DFT results

With DFT-r2SCAN, we obtain for Li2ZnSnS4 (Pc) an energy above the ground-state hull of 0.0 meV per atom, a cohesive energy (E_coh) of 3.52 eV/atom, a calculated density of 3.16 g/cc and a DFT+SOC formation energy of -1.051 eV/atom. As measured, Li2ZnSnS4 (phase not stated) has a density of 3.173 g/cm³ (calculated from X-ray cell).
With DFT-r2SCAN, we obtain for V2CrGe (P42/mmc) a max. atomic-sphere spin moment ms of 1.82 μB.
Calculations on orthorhombic NaBa3Nd3Si6O20 (#40) with r²SCAN shifted to the HSE06 gap yield a n (E ∥ a, λ = 589 nm) of 1.69, a refractive index along the b axis at 589 nm of 1.70 and a refractive index for 589 nm light polarised parallel to the c-axis of 1.70.
With DFT-r2SCAN, we obtain for tetragonal LiAgB2Se4 (#82) a direction-averaged hole mass mh (harmonic mean) of 0.915 mₑ.
With r²SCAN+rVV10, we obtain for monoclinic CrW2Se4S2 (#7) an EFG Vzz (Cr) of -4.83 ×10²¹ V/m², a η of the EFG at Cr of 0.68, a magnitude of the Cr quadrupole coupling constant of 17.5 MHz and a highest nuclear quadrupole resonance frequency of chromium of 9.41 MHz.
Calculations on monoclinic Rb3Nd2TbO6 (#12) with DFT-r2SCAN (remark: 4f levels left out) yield a calculated minimum direct band gap of 3.96 eV.
With DD-RSH-CAM, we obtain for SnSi5N8 (Pm) (+6.75% shear strain between [010] and [001]) a spectral reflectance at 589 nm of 10.39 %, a refractive index n (λ = 589 nm) of 1.951, an extinction coefficient at 589 nm of 0.000, a refractive index n (λ = 193 nm) of 2.350 and an extinction coefficient at 193 nm of 0.153.
With DFT-PBEsol, we obtain for orthorhombic CsKMgPb (#40) a polycrystalline transverse sound velocity of 1.184 km/s and a Debye temperature (elastic) of 112.2 K.
Calculations on orthorhombic Rb3Na4Au4 (#71) with DFT-r2SCAN yield a 400–700 nm absorption cross section per volume of a sphere in water in the small-particle limit of 36 μm²/μm³ and a 700–1350 nm absorption cross section per volume of a sphere in water in the small-particle limit of 17 μm²/μm³.
With DFT-r2SCAN, we obtain for Ba2PtTiO6 (Fm-3m) (at 600 K) a phonon thermal conductivity of 3.7 W/mK, a kL (no isotope scattering) of 3.8 W/mK, a polycrystalline lattice thermal conductivity (100 nm grain size) of 3.0 W/mK, a phononic thermal diffusivity of 1.2 mm²/s, an isochoric heat capacity per unit volume of 3.03 MJ/(m³ K) and a heat-capacity-weighted anharmonic linewidth (% of frequency) of 5.0.
With r²SCAN+rVV10, we obtain for hole self-trapping in rhombohedral CdIn4P4Se (#160) (remark: no self-trapped carrier was found) a self-trapping energy EST of 0.00 eV.
With DFT-r2SCAN, we obtain for monoclinic Ba8PdAg2Au (#10) a worst-axis resistivity scaling figure of merit ρ0 × λ of 60.4 ×10⁻¹⁶ Ω m².
Calculations on the β-Al0.25In0.5Ga1.25O3/β-Al0.5In0.25Ga1.25O3 heterojunction grown on β-Al0.25In0.25Ga1.5O3(010) with a dielectric-dependent hybrid + spin-orbit coupling (remark: this method failed a lab check: barrier for holes) yield a valence band step from β-Al0.5In0.25Ga1.25O3 to β-Al0.25In0.5Ga1.25O3 of 0.0503 eV.
With DFT-r2SCAN, we obtain for triclinic cupric phosphate (#2) (T/K = 300) a frequency below which phonons contribute 50% of κL of 68 1/cm and a frequency below which phonons contribute 90% of κL of 208 1/cm.
Calculations on monoclinic manganese(II) metasilicate (#14) with HSEsol yield a Mn spin moment of 4.21 μB.
With DFT-HSE06, we obtain for Sr vacancy in Sr(SCN)2 (C2/c) (remark: further charges may be stable) a charge-state transition level (0/2-) referenced to the VBM of 1.41 eV and a charge-state transition level (0/2-) under the CBM of 3.60 eV.
Calculations on Rb2MoBrCl6 (P1) with r²SCAN+U+rVV10 yield an average volume per atom of 31 Å³/atom.
Calculations on tetragonal AgIn2AsTe2 (#119) with HSE06 + spin-orbit coupling yield an undoped electrical conductivity over relaxation time at 300 K of 0.00090 ×10¹⁸ per Ω m s, an undoped electrical conductivity over relaxation time at 600 K of 0.076 ×10¹⁸ per Ω m s and an undoped electrical conductivity over relaxation time at 900 K of 0.42 ×10¹⁸ per Ω m s.
With HSE06+D3, we obtain for orthorhombic titanium(II) chloride (#42) an average volume per atom of 19 Å³/atom.
Calculations on orthorhombic Sr2MnGaTe5 (#36) (T/K = 300) with r²SCAN+rVV10 yield a frequency below which phonons contribute 50% of κL of 36 1/cm and a frequency below which phonons contribute 90% of κL of 84 1/cm.
Calculations on B4P2AsSb (R3m) (at 6 GPa) with N12-SX yield a calculated minimum direct band gap of 2.587 eV.
Calculations on electrons in AgBiMo2O8 (I-4) with r²SCAN + spin-orbit coupling yield a maximum PF/τ at 300 K of 11 ×10¹⁰ W/(m K² s), a maximum PF/τ at 600 K of 26 ×10¹⁰ W/(m K² s) and a maximum PF/τ at 900 K of 34 ×10¹⁰ W/(m K² s).
With RPBE, we obtain for cubic strontium difluoride (#225) a formation energy per atom of -3.8 eV/atom. Experiment gives it a formation enthalpy of -1216.3 kJ/mol, or -4.202 eV/atom (298 K).
With DFT-r2SCAN, we obtain for orthorhombic Rb2PdRh2S4 (#69) a formation energy per atom of -0.8 eV/atom.
Calculations on orthorhombic Cs2NaGeCl5 (#36) with r²SCAN+rVV10 yield an average volume per atom of 31 Å³/atom.
With DFT-HSE06, we obtain for CoB2O4 (C2/c) an optical permittivity ε_opt of 3.36, an optical refractive index of 1.83, a Δn of 0.029, a reflectivity below the band gap of 0.086 and a high-frequency polarizability α∞ of 5.80 Å³ per formula unit.
With r²SCAN with HSE06 band edges, we obtain for a vacant germanium site in kesterite Ag2ZnGeS4 (optimal growth conditions for forming the defect) (remark: further charges may be stable) a formation energy ΔEf with the Fermi level at the center of the bandgap of 2.46 eV.
Calculations on C8H8O4W (Aea2) with r²SCAN+rVV10 yield a per-atom electron population of the occupied O(2p) states of 4.4 and a normalized first moment of the occupied O 2p projected density of states about the VBM of -6.23 eV.
Calculations on amorphous Se-Si (44 at.% Si, balance Se) with r²SCAN+rVV10 (remark: a learned potential made the glass) yield a specific heat capacity in the harmonic approximation at 100 K of 0.230 J g⁻¹ K⁻¹, a specific heat capacity in the harmonic approximation at 150 K of 0.295 J g⁻¹ K⁻¹, a specific heat capacity in the harmonic approximation at 200 K of 0.339 J g⁻¹ K⁻¹, a specific heat capacity in the harmonic approximation at 250 K of 0.367 J g⁻¹ K⁻¹, a specific heat capacity in the harmonic approximation at 300 K of 0.386 J g⁻¹ K⁻¹ and a specific heat capacity in the harmonic approximation at 400 K of 0.408 J g⁻¹ K⁻¹.
Calculations on triclinic NiSnSb2 (#2) with DFT-r2SCAN yield a formation energy per atom of -0.1 eV/atom.
With r²SCAN+rVV10 shifted to the HSE06 gap, we obtain for triclinic C15H12ClF2N3O3 (#2) a calculated optical absorption onset relative to Eg of 0.03 eV, a direct absorption edge (α = 10 μm⁻¹) of 3.04 eV, an α at 589 nm (direct transitions only) of 0.00 per μm and an ideal solar cell efficiency for a 0.5 μm thick absorber with direct absorption only of 11.3 %.
Calculations on the hydrogen–nitrogen complex (H_i–N_B) in h-boron nitride (#194) with DFT-HSE06 yield a charge-state transition level (1+/0) referenced to the VBM of 2.49 eV and a charge-state transition level (1+/0) under the CBM of 3.06 eV.